Simulation summary

Within PBEsol, Mo<sub>4</sub>SiCN<sub>2</sub> (space group Pmm2, orthorhombic) is found to have a unit cell volume (8 atoms) of 89.39 Å³ and a volume per atom of 11.17 Å³.